Calculated properties

Task: estimate the r²SCAN result for K₂NaTlO₃(001) surface in P2₁/c, monoclinic (top layer 2 O, then NaTl).
Answer: theoretical gap at face 1.45 eV

Task: estimate the r²SCAN result for YAlGeO₅(100) surface in Pbam, orthorhombic (top layer a half-occupied layer of Al₂O₂, then 2 O).
Answer: theoretical gap at face 4.02 eV

Task: estimate the r²SCAN result for LiSr₃RuO₆(112̄0) surface in R3̄c, rhombohedral (top layer 2 Sr, then 2 O).
Answer: theoretical gap at face 1.62 eV

Task: estimate the r²SCAN result for rock-salt burnt lime(100) surface in Fm3̄m, cubic (top layer CaO, then CaO).
Answer: theoretical gap at face 3.49 eV

Q: What does r²SCAN give for Li₈Bi₂PdO₁₀(010) surface in C2/m, monoclinic (top layer Li₈Bi₂PdO₁₀, then Li₈Bi₂PdO₁₀)?
A: The theoretical gap at face is 1.31 eV.

Q: What does r²SCAN give for double perovskite Sr₂GdRuO₆(010) surface (top layer O, then O and Sr)?
A: The theoretical gap at face is 0.86 eV.

Q: What does r²SCAN give for Ca₃SiO(210) surface in Pm3̄m, cubic (top layer a half-occupied layer of CaSi, then Ca₂O)?
A: The theoretical gap at face is 0.04 eV.

Task: estimate the r²SCAN result for Na₂Mg₂FeH₈(110) surface in Pbam, orthorhombic (top layer H, then 2 Na).
Answer: theoretical gap at face 2.18 eV

Task: estimate the r²SCAN+rVV10 result for thallium gallium ditelluride(100) surface in I4/mcm, tetragonal (top layer Te, then TlGa).
Answer: theoretical gap at face 0.67 eV

Q: What does r²SCAN give for rhodium(III) fluoride(101̄1) surface in R3̄c, rhombohedral (top layer a half-occupied layer of Rh, then F)?
A: The theoretical gap at face is 0.61 eV.

Task: estimate the r²SCAN+rVV10 result for AlGeTe₃(101̄1) surface in P3̄1m, trigonal (top layer Te, then Ge).
Answer: theoretical gap at face 0.00 eV

Q: What does r²SCAN give for CsUO₂(SeO₃)Cl(010) surface in P2₁/c, monoclinic (top layer Cl, then O, O, USe, 2 O and O)?
A: The theoretical gap at face is 1.44 eV.

Q: What does r²SCAN give for the (10-14) surface of AgAsSe2 in R-3m (ending in AgAsSe2 over AgAsSe2)?
A: The theoretical gap at face is 0.11 eV.